At the HSE06 level, CsRbBa2P2 in P-4m2 shows a unit-cell volume of 242.8 Å³ and a number of atoms in the cell of 6.
According to r2SCAN, Rb₂Mg₂H₄ClF in I4/mmm has a unit-cell volume (20 atoms) of 322.1 Å³.